Simulation summary

formula; space group; theory; remark; total magnetic moment [μB/formula unit]
rhombohedral Ti2Pb3C3Sn2; R3m, No. 160; DFT-LDA; "doubtful; another spin order may be lower"; 1.29